DFT results

crystal & space group & method & result & lab value \\
\hline
orthorhombic Cs$_2$VO$_6$As & Pmc2$_1$, no. 26 & r2SCAN & theoretical density 4.17 g/cm3; energy relative to the most stable decomposition products -11 meV/atom; cohesive energy 4.71 eV atom⁻¹ & - \\
hcp hafnium & P6$_3$/mmc, no. 194 & PBEsol & theoretical density 13.77 g/cm3; nearest-neighbor distance averaged over all atoms 3.089 Å; a-axis lattice constant 3.157 Å; c-axis length 4.989 Å; average nearest-neighbor distance at the 12-coordinate Hf site 3.123 Å & density = 13.31 g/cm³ (hcp), a = 3.19 Å (hexagonal) \\
Na3OCl & Pm-3m & PBE & theoretical density 2.14 g/cm3; energy relative to the most stable decomposition products -4 meV/atom; cohesive energy 3.02 eV atom⁻¹ & - \\
hexagonal Ba$_3$TaS$_5$ (barium tantalum sulfide) & P6$_3$/mcm, no. 193 & r²SCAN+rVV10 & theoretical density 5.48 g/cm3; energy relative to the most stable decomposition products 172 meV/atom; cohesive energy 5.28 eV atom⁻¹; density of states at the Fermi level 0.26 per eV per atom & - \\
monoclinic Sc$_3$HfSe$_5$ (scandium hafnium selenide) & Cm, no. 8 & r²SCAN+rVV10 & theoretical density 6.07 g/cm3; cohesive energy 5.42 eV atom⁻¹; density of states at the Fermi level 0.395 per eV per atom & - \\
rhombohedral vanadium(III) fluoride (VF$_3$) & R$\bar{3}$c, no. 167 & r²SCAN+U+rVV10 & theoretical density 3.76 g/cm3; energy relative to the most stable decomposition products -132 meV/atom & density = 3.363 g/cm³ (292 K) \\
ferroelectric perovskite cadmium titanate & Pna2$_1$, no. 33 & r2SCAN & theoretical density 6.27 g/cm3; energy relative to the most stable decomposition products 26 meV/atom; cohesive energy 5.38 eV atom⁻¹ & CdTiO3 (orthorhombic, Pnma): density = 6.5 g/cm³ (298 K) \\
tetragonal Tl$_2$HgSnSe$_4$ (thallium mercury tin selenide) & I$\bar{4}$2m, no. 121 & PBE & theoretical density 7.22 g/cm3; energy relative to the most stable decomposition products 4 meV/atom; cohesive energy 2.58 eV atom⁻¹ & density = 7.7871 g/cm³ (tetragonal, X-ray density) \\